Computed values

r2SCAN run on BaPbZr2O6 (space group No. 225) finished: cell volume = 585.4 Å³, number of atoms in the cell = 40, volume per atom = 14.63 Å³